Calculations on LiNdTiO4 (P4/nmm) with DFT-r2SCAN (remark: 4f levels left out) yield an E above hull of 14 meV per atom and a ρ of 5.22 g cm⁻³.
With r²SCAN+U, we obtain for ScAlCr2O6 (No. 146) an E above hull of 45 meV per atom and a ρ of 4.56 g cm⁻³.
Calculations on Cs3PuO4(OH)2·3H2O (C2/c) with DFT-r2SCAN yield an E above hull of 0.0 meV per atom, an atomisation energy per atom of 3.97 eV atom⁻¹, a ρ of 4.58 g cm⁻³ and a formation enthalpy with spin-orbit coupling of -1.629 eV atom⁻¹.
With r²SCAN+rVV10, we obtain for Cs3Ag2Br2Cl3 (No. 139) an E above hull of 39 meV per atom, an atomisation energy per atom of 3.10 eV atom⁻¹ and a ρ of 4.06 g cm⁻³.
Calculations on Na6FeBr2Cl6 (No. 225) with r²SCAN+U+rVV10 yield an E above hull of 18 meV per atom and a ρ of 2.63 g cm⁻³.
Calculations on HSO3F (P212121) with r²SCAN+rVV10 yield an E above hull of 0.0 meV per atom, an atomisation energy per atom of 3.90 eV atom⁻¹ and a ρ of 2.34 g cm⁻³.
Calculations on beta-pentalithium aluminate with DFT-r2SCAN yield an E above hull of 6 meV per atom, an atomisation energy per atom of 4.67 eV atom⁻¹ and a ρ of 2.27 g cm⁻³. In experiments on Li5AlO4 (phase not stated), the density is 2.22 g/cm³.
With DFT-r2SCAN, we obtain for BaCu2(PO4)2·H2O (P212121) an E above hull of 0.0 meV per atom, an atomisation energy per atom of 4.91 eV atom⁻¹ and a ρ of 4.26 g cm⁻³.
Calculations on CsLiTl2Cl8 (R32) with r²SCAN+rVV10 yield an E above hull of 65 meV per atom, an atomisation energy per atom of 2.81 eV atom⁻¹, a ρ of 4.01 g cm⁻³ and a formation enthalpy with spin-orbit coupling of -1.338 eV atom⁻¹.
Calculations on RbCuTeBr6 (C2) with r²SCAN+rVV10 yield an E above hull of 78 meV per atom, an atomisation energy per atom of 2.53 eV atom⁻¹, a ρ of 4.06 g cm⁻³ and a formation enthalpy with spin-orbit coupling of -0.708 eV atom⁻¹.
Calculations on C14H14CdN2O5S2 (C2/c) with r²SCAN+rVV10 yield an E above hull of 204 meV per atom, an atomisation energy per atom of 4.85 eV atom⁻¹ and a ρ of 1.96 g cm⁻³.
With r²SCAN+rVV10, we obtain for ordered WTe1.5Se0.5 (No. 187) an E above hull of 49 meV per atom, an atomisation energy per atom of 4.69 eV atom⁻¹, a ρ of 9.44 g cm⁻³ and a formation enthalpy with spin-orbit coupling of -0.162 eV atom⁻¹.
Calculations on Bi3ScTi3O12 (No. 7) with DFT-r2SCAN yield an E above hull of 8 meV per atom, an atomisation energy per atom of 5.72 eV atom⁻¹, a ρ of 7.09 g cm⁻³ and a formation enthalpy with spin-orbit coupling of -2.535 eV atom⁻¹.
Calculations on RbMoF4 (No. 14) with r²SCAN+U yield an E above hull of 1 meV per atom and a ρ of 4.30 g cm⁻³.
Calculations on GdTmCu2O4 (No. 164) with DFT-r2SCAN (remark: 4f levels left out) yield an E above hull of 33 meV per atom, a ρ of 7.03 g cm⁻³ and a total magnetization excluding the 4f moments of thulium of 0.00 μB per formula unit.
With r²SCAN+U+rVV10, we obtain for CrSbO2F6 (No. 2) an E above hull of 134 meV per atom, a ρ of 4.22 g cm⁻³ and a formation enthalpy with spin-orbit coupling of -2.165 eV atom⁻¹.
Calculations on C28H28CoN2O12 (No. 2) with r²SCAN+rVV10 yield an E above hull of 163 meV per atom, an atomisation energy per atom of 5.06 eV atom⁻¹ and a ρ of 1.77 g cm⁻³.
With r²SCAN+rVV10, we obtain for ScSiSe3 (No. 148) an E above hull of 0.0 meV per atom, an atomisation energy per atom of 4.64 eV atom⁻¹ and a ρ of 4.24 g cm⁻³.
Calculations on Ra2MgNpO6 (No. 225) with DFT-r2SCAN yield an E above hull of 0.0 meV per atom, an atomisation energy per atom of 5.76 eV atom⁻¹, a ρ of 8.84 g cm⁻³ and a formation enthalpy with spin-orbit coupling of -3.181 eV atom⁻¹.
Calculations on C14H13ClHgN4O3 (No. 9) with r²SCAN+rVV10 yield an E above hull of 384 meV per atom, an atomisation energy per atom of 4.74 eV atom⁻¹, a ρ of 2.33 g cm⁻³ and a formation enthalpy with spin-orbit coupling of -0.069 eV atom⁻¹.
Calculations on copper metaphosphate (CuP2O6) (No. 15) with r²SCAN+U yield an E above hull of 10 meV per atom and a ρ of 3.61 g cm⁻³.
Calculations on CuHg(SeO3)2 (No. 14) with DFT-r2SCAN yield an E above hull of 0.0 meV per atom, an atomisation energy per atom of 3.39 eV atom⁻¹, a ρ of 5.80 g cm⁻³ and a formation enthalpy with spin-orbit coupling of -0.742 eV atom⁻¹.
With r²SCAN+rVV10, we obtain for C14H18Br2N2O2 (No. 14) an E above hull of 199 meV per atom, an atomisation energy per atom of 4.64 eV atom⁻¹ and a ρ of 1.76 g cm⁻³.
With r²SCAN+U, we obtain for CaV(BO3)2 (P-1) an E above hull of 38 meV per atom and a ρ of 3.37 g cm⁻³.